DFT results

Q: What does optPBE-vdW give for PdPt₇Sn (space group Imm2, orthorhombic)?
A: The cell volume V is 293.1 Å³ and the number of atoms in the cell is 18.

Q: What does mBEEF give for InSnSb (space group P63mc)?
A: The cell volume V is 176.0 Å³ and the number of formula units Z is 2.